Simulation summary

DFT-r2SCAN predicts that Mo2Si3C5 in Imm2 has a unit cell volume of 229.7 Å³ and a number of formula units Z of 2. DFT-PBE gives orthorhombic Ta3NbWB5 (tantalum niobium tungsten boride) in Amm2 a unit cell volume of 447.2 Å³ and a number of atoms in the cell of 40. rMS-RPBEl predicts that cubic Cd3GeTe4 in Pm-3m has a unit cell volume (Z = 1) of 221.4 Å³ and a volume per atom of 27.67 Å³. DFT-r2SCAN gives ZrTi2As2 in Pnma a unit cell volume (Z = 4) of 355.4 Å³ and a volume per atom of 17.77 Å³.